Simulation summary

crystal & symmetry & theory & result \\
\hline
Ag$_2$SiS$_3$ & Cmc2$_1$ & LDA & unit cell volume (24 atoms) 477.7 Å³; volume per atom 19.90 Å³ \\
Ca6SeS5 & C2/m & r2SCAN & unit cell volume (Z = 2) 566.4 Å³; volume per atom 23.60 Å³ \\
Rb$_3$KH$_4$ & Pm$\bar{3}$m & r2SCAN & unit cell volume 208.5 Å³; number of atoms in the cell 8; volume per atom 26.06 Å³ \\
Ta5Ge3 & I4/mcm & revPBE+D3 & unit cell volume 515.8 Å³; number of formula units Z 4 \\
TaNbCr2C2 & P3m1 & PBEsol & conventional cell volume (6 atoms) 69.88 Å³ \\
GeSi$_3$C$_4$ & Pmm2 & GFN1-xTB (tight binding) & cell volume V 92.08 Å³; number of atoms in the cell 8 \\
LaCu2Si & R-3m & PET-OMat-S (machine-learned potential) & unit cell volume (hexagonal axes) 223.0 Å³; number of atoms in the cell 12 \\
ilmenite sodium bismuthate(V) & R$\bar{3}$ & r2SCAN & volume of the conventional unit cell (hexagonal axes) 429.6 Å³; number of formula units Z 6 \\
CrRh12Zn3 & P4/mmm & PBEsol & unit cell volume 213.4 Å³; number of atoms in the cell 16 \\
Hf2Ni2Sn & P4/mbm & PET-MAD-S 1.6 (machine-learned potential) & volume of the unit cell (Z = 2) 166.4 Å³ \\
Au$_2$Ag$_8$InSb & C2/m & PET-MAD-S 1.6 (machine-learned potential) & conventional cell volume (Z = 2) 445.4 Å³ \\
CaMgH$_4$ & Cmc2$_1$ & r2SCAN & cell volume V 268.6 Å³; number of formula units Z 4 \\
K$_2$(NO$_3$)(N$_3$) & Amm2 & r2SCAN+rVV10 & unit cell volume 286.9 Å³; number of atoms in the cell 18 \\
rocksalt lanthanum bismuthide & - & r2SCAN+rVV10 & unit cell volume (Z = 4) 290.9 Å³ \\
SrSbFeMnO$_6$ & R3 & PET-OMat-S (machine-learned potential) & conventional cell volume (hexagonal axes, Z = 3) 365.1 Å³; volume per atom 12.17 Å³ \\
Ga2AlAs3 & Cmc21 & BEEF-vdW & cell volume V 576.0 Å³; number of atoms in the cell 24 \\
Zr$_4$Ta$_4$Ag$_3$Au & I4mm & PET-OMAD-S (machine-learned potential) & volume of the unit cell 447.4 Å³; number of formula units Z 2 \\
Tl$_3$SCl & C2/m & vdW-DF3-opt2 & unit cell volume 608.4 Å³; number of atoms in the cell 20; volume per atom 30.42 Å³ \\
BPSe$_2$S$_2$ & C2 & r2SCAN+rVV10 & unit cell volume 281.6 Å³; number of formula units Z 2 \\
Lu$_2$FeCoC$_2$ & P4$_2$/mcm & PBEsol & volume of the conventional unit cell 165.8 Å³; number of formula units Z 2 \\
BTe & P-3m1 & HSE06+D3 & conventional cell volume 84.92 Å³; number of atoms in the cell 4 \\
CrSi (chromium monosilicide) & P2$_1$3 & MACE-MPA-0 (machine-learned potential) & unit cell volume (8 atoms) 100.3 Å³ \\
LiSbSe$_2$ & I4$_1$/amd & MS-B86bl & cell volume V 373.3 Å³; number of atoms in the cell 16 \\
MgZnGa$_2$ & Pnma & r2SCAN & volume of the conventional unit cell 275.8 Å³; number of atoms in the cell 16 \\
DySCl & P2$_1$/c & PBE & cell volume V (Z = 4) 299.6 Å³ \\
PdAs$_2$ (palladium diarsenide) & Pnnm & r2SCAN+rVV10 & unit cell volume 112.1 Å³; number of atoms in the cell 6 \\
LaYSc$_2$O$_6$ & Cm & LDA & unit cell volume (20 atoms) 253.2 Å³ \\
Ta$_5$W & P2/m & r2SCAN & cell volume 105.7 Å³; number of atoms in the cell 6; volume per atom 17.62 Å³ \\
Rb$_3$BiSc$_2$Se$_6$ & C2/m & r2SCAN+rVV10 & unit-cell volume (Z = 2) 687.4 Å³ \\
NbRuMo$_2$ & F$\bar{4}$3m & LDA & conventional cell volume 241.9 Å³; number of atoms in the cell 16; volume per atom 15.12 Å³ \\
Cd$_4$TeS$_3$ & P$\bar{4}$3m & RPBE+D3 & unit-cell volume 221.2 Å³; number of formula units Z 1; volume per atom 27.65 Å³ \\
InGaPAs & R3m & r2SCAN & conventional cell volume (hexagonal axes) 582.5 Å³; number of formula units Z 6 \\